First-principles data

Crystal	Space group	Theory	Unit cell volume [Å³]	Number of formula units Z
Ni5Cu3	Cmmm	r²SCAN+rVV10	171.0	2